Calculated properties

Task: estimate the DFT (r2SCAN) result for Mg on Ga's site next to Mg on Ga's site in zinc-blende GaAs (space group F-43m).
Answer: lowest energy found relative to the nearest pair (charge -2, 5.67 Å apart) -0.09 eV

Q: What does DFT (r2SCAN) give for Ba on Hf's site next to W on Hf's site in monoclinic HfO2 (space group P21/c)?
A: The lowest energy found relative to the nearest pair (charge 0, 4.54 Å apart) is 0.84 eV.